compound & space group & method & unit cell volume (Z = 1) [Å³] & volume per atom [Å³] \\
\hline
CsCa4P2As & P4/mmm & LDA & 259.9 & 32.49 \\